When CsGdCr2O8 (P-3m1) is calculated with DFT (r2SCAN), the occupation n_5p per Cs atom is 6.0, the centre of gravity of the occupied Cs 5p states with respect to the top of the valence band is -5.46 eV, the occupation n_5d per Gd atom is 1.1, the centre of gravity of the occupied Gd 5d states with respect to the top of the valence band is -2.63 eV, the occupation n_4f per Gd atom is 7.1 and the centre of gravity of the occupied Gd 4f states with respect to the top of the valence band is -1.94 eV.
We ran r²SCAN+U on MgCo3MnO8 (C2) (at 300 K) and found that its frequency below which phonons contribute 50% of κ_L is 116 cm⁻¹ and its frequency below which phonons contribute 90% of κ_L is 315 cm⁻¹.
We ran r²SCAN+U on MgInCrO4 (P4_122) (at 300 K) and found that its cubic-to-harmonic force ratio in percent at classical thermal displacements is 15, its percent 4-phonon contribution to τ⁻¹ of heat-carrying phonons is 2 and its 100 × κ_C/(κ_P + κ_C) is 2.
We ran DFT (r2SCAN) on ScCo12B6 (R-3m) and found that its volumetric mass density is 7.45 g cm⁻³.
We ran r²SCAN with HSE06 band edges on the point defect Nb_W in Ag6W3O8(TeO3)4 (C2/c) (site 8f at 0.16 0.31 0.34) (remark: further charges may be stable) and found that its ZPL position for electron capture by a center of charge 0 is 2.87 eV, its relaxation energy E_rel (electron capture, initial charge 0) is 0.70 eV, its mean phonon energy ħω for electron capture at q = 0 is 58 meV, its classical energy barrier to non-radiative electron capture by the defect in charge state 0 is 1.69 eV, its vertical emission energy for radiative electron capture by the 0 state is 2.17 eV and its photoluminescence linewidth at 300 K for recombination of a conduction-band electron with the defect in charge state 0 is 0.53 eV.
We ran AMSET without the carriers' screening of phonons (r²SCAN's bands fitted to HSE06's, with spin-orbit coupling) on RbGaP2 (P2_1) (temperature: 900, bands: hse06, carriers: holes, doping: 19) and found that its p-type Seebeck coefficient S (10¹⁹ cm⁻³, 900 K, AMSET) is 588 uV/K, its AMSET power factor S²σ at optimal hole doping at 900 K is 9.4 μW/(cm K²), its (S²σ)_max for hole doping along the highest-PF axis (AMSET, T = 900 K) is 14.1 μW/(cm K²), its AMSET p-type PF_best/PF_worst at 900 K and the optimal doping for the best axis is 10.9 and its peak p-type ZT at 900 K with an assumed lattice thermal conductivity is 0.63.
When a (30-1)-oriented surface of NiCr2S4 (C2/m) (top layer 2 S, then NiCr2) is calculated with DFT (r2SCAN), the shift of the outer S atoms toward the vacuum, relative to the slab midplane is -0.02 Å.
We ran DFT (r2SCAN) on Ni2Nb9S6 (P-62m) and found that its imaginary part of the dielectric constant due to interband transitions at 3 eV is 14 and its imaginary part of the dielectric constant due to interband transitions at 5 eV is 9.3.